chalcopyrite AgAlSe₂ / PBEsol / frequency of the lowest Γ-point optical mode (negative values denote imaginary frequencies): 24.99 cm⁻¹ / c-axis phonon thermal conductivity κph at T = 300 K: 0.892 W/(m K)
AgMgGaSe3 (Cm) / r2SCAN+rVV10 / constant-volume specific heat capacity at 298 K: 0.321 J/(g K)
SrCdYTaO₆ (F-43m, no. 216), at the lattice parameters of SrMgYTaO₆ / r2SCAN (remark: doubtful: two programs disagree under PBEsol) / electron band mass: 0.71 m_e
Sc-Ti-Ir compound Sc₃TiIr₄ (P4/mmm, no. 123), neutral vacancy on the titanium sublattice, 32-atom cell, chemical potentials of the pure elements / r2SCAN+SOC / formation energy: 3.21 eV
BiAl₂Te₃ (bismuth aluminum telluride) (P-3m1, no. 164) / r2SCAN+D4 / atomic volume: 32.0 Å³/atom
LaBi₂Cu₂O₄Se₂ (I4/mmm, no. 139) / r2SCAN+rVV10 / bulk modulus B: 72 GPa
Ca₅Si₂N₆(11-2) (C2/m, no. 12), top layer Ca, then Ca₂N₂, from the bulk band edges / r2SCAN / E_vac − E_VBM: 2.82 eV
MnNiF₆ (manganese nickel fluoride) (R-3, no. 148) / vdW-DF2 / C44: 53.29 GPa / largest local magnetic moment (spin contribution): 2.761 μ_B / ν (Hill average): 0.164 / longitudinal wave velocity of the polycrystalline aggregate: 4.758 km/s / aggregate shear-wave velocity VS: 3.015 km/s / Debye temperature from elastic constants: 430.8 K
bilayer of CoBr₂ / r2SCAN+rVV10 / interfacial work of separation: 0.214 J m-2 / interlayer shear stiffness: 10.3 GPa/nm / vertical separation Δz from the lower layer's top atom to the upper layer's bottom atom: 3.254 Å
Na₂Te (sodium telluride) (Fm-3m, no. 225) / r2SCAN+rVV10 shifted to the HSE06 gap / E_onset (direct absorption, α = 10/μm): 3.85 eV / α_dir(589 nm): 0.00 per μm / ideal solar cell efficiency η (thickness L = 0.5 μm, direct absorption): 5.1 %
Pt-Co-Ni-Al compound Pt₂CoNiAl₆ (Pm, no. 6), under biaxial strain of +1.5% in the (001) plane / r2SCAN / atomic volume: 15.0 Å³/atom
amorphous Si₂₃.₄Al₉.₂Ca₅.₈O₅₁.₇N₉.₉ / r2SCAN+rVV10 (remark: a learned potential made the glass) / average Z*(Al): 2.62 e / average Z*(Ca): 2.37 e / average Z*(N): -2.08 e / average Z*(O): -1.76 e / average Z*(Si): 3.16 e
Ba-Mg-In compound BaMg₆In₂ (P4/mmm, no. 123) / PBEsol / atomic volume: 26.2 Å³/atom
amorphous Al₂O₃, aluminum-site carbon, ⟨…⟩ over sites / HSE06 (remark: this method failed its lab check; a learned potential made the glass) / effective U for charge state 0: -0.89 eV
Sb₄O₂S₃ (P-1, no. 2) / r2SCAN+rVV10 / elastic tensor component C44: 9.4 GPa / elastic tensor component C55: 9.8 GPa / elastic tensor component C66: 12.0 GPa / elastic tensor component C14: -0.9 GPa / elastic tensor component C15: -1.2 GPa / elastic tensor component C16: -3.8 GPa
Ca₅Si₃ (calcium silicide) (I4/mcm, no. 140), conduction electrons / r2SCAN+SOC (remark: The undoped crystal's own electrons and holes change the coefficient by 10 μV/K or more up to 10²⁰ per cm³ at 300 K, up to 10²⁰ at 600 K and up to 10²¹ at 900 K, and the second set's often at heavier doping and lower temperature too. Those values, of which some even have their sign reversed, hang on the overlap, and on giving electrons and holes the same relaxation time. r2SCAN can close a real gap. HSE06 gives these bands no gap) / thermoelectric power (TEP) at 300 K with doping of 1e+18 per cubic centimetre: 6 μV K⁻¹ / thermoelectric power (TEP) at 300 K with doping of 1e+19 per cubic centimetre: 5 μV K⁻¹ / thermoelectric power (TEP) at 300 K with doping of 1e+20 per cubic centimetre: -8 μV K⁻¹ / thermoelectric power (TEP) at 300 K with doping of 1e+21 per cubic centimetre: -26 μV K⁻¹
Ca4RhIn (C2/c) / r2SCAN / Rh 4d electron count per atom (filled states): 9.0 / occupied Rh 4d band centre relative to EF: -2.00 eV / In 5s electron count per atom (filled states): 1.7 / occupied In 5s band centre relative to EF: -5.27 eV / In 5p electron count per atom (filled states): 3.6 / occupied In 5p band centre relative to EF: -1.18 eV
Ca2Pt3AgGe4 (P-4m2) / r2SCAN / unscreened intraband plasma energy: 4.76 eV / lowest principal unscreened plasma frequency: 2.80 eV / lowest plasmon excitation energy: 14.05 eV / plasmonic FOM (−Re ε/Im ε) at 633 nm: 0.84 / αs (opaque sample): 35 % / T_lum (film thickness 10 nm): 39 %
Ag2HgCl2Br2 (C2) / PBEsol (remark: without LO-TO splitting) / highest-frequency Γ mode without LO–TO splitting: 222 cm⁻¹
Zr-Ni-Au compound Zr₂NiAu (Amm2, no. 38) / r2SCAN / shear modulus μ: 32.6 GPa / modulus of elasticity in tension: 91.1 GPa / Poisson ratio: 0.40 / calculated density: 9.76 g/cm³ / inverse volume compressibility: 145 GPa / universal anisotropy index A^U: 8.5
Y2ZrO5 (Pnma), at 300 K / r2SCAN / ω at 50% κph accumulation: 81 cm⁻¹ / ω at 90% κph accumulation: 197 cm⁻¹
AgTaCl₆ (silver tantalum chloride) (R-3, no. 148) / r2SCAN+rVV10 / electron band mass: 1.90 m_e
WMoVSe6 (Cm) / r2SCAN+D3(BJ) / atomic volume: 20.4 Å³/atom
Cd₆S₅Se (R3m, no. 160), at 0.5 gigapascals / PBEsol / calculated energy band gap: 0.67 eV
Ba₃Ni₄As₄ (barium nickel arsenide) (Pmmm, no. 47) / r2SCAN / atomic volume: 21.5 Å³/atom
Cs2PtHg (P-3m1) / r2SCAN / Fermi-level density of states: 0.35 per eV per atom
CdGeS₂ (P4/mmm, no. 123) / LAK / heat of formation: -0.44 eV/atom
ordered Ta₀.₅Nb₀.₅Mo₃ (P4/mmm, no. 123) / r2SCAN / Im ε_inter at ħω = 0.5 eV: 71 / Im ε_inter at ħω = 0.75 eV: 35 / Im ε_inter at ħω = 1 eV: 38 / Im ε_inter at ħω = 1.25 eV: 37 / Im ε_inter at ħω = 1.5 eV: 36 / Im ε_inter at ħω = 2 eV: 25
Ga₃SiCN₃ (P3m1, no. 156) / r2SCAN+rVV10 / calculated density: 5.50 g/cm³ / E_hull (compound itself excluded from the hull): 65 meV atom⁻¹ / cohesive energy (E_coh): 5.12 eV/atom
Au₂O₃ (gold oxide) (Fdd2, no. 43), gold-site iron / HSE06 / charge-state transition level (+/0) referenced to the VBM: 0.32 eV / donor ionization energy (+/0): 2.19 eV
Hg5Zn2Se3Te4 (R3m) / PET-OMAD-S (machine-learned potential) / frequency of the lowest Γ-point optical mode (negative values denote imaginary frequencies): 14.14 cm⁻¹
F-43m ZnTe(100) on Fdd2 Ba3P4(110) / r2SCAN+rVV10 / shortest distance across the interface: 2.29 Å